Q: What does r²SCAN+U give for CoMgO2 (C2/c)?
A: The cell volume is 303.4 Å³ and the number of formula units Z is 8.